r2SCAN meta-GGA gives Sc2Sr2Se5 (space group Cmc21) a net magnetic moment of 0.00 μB per formula unit.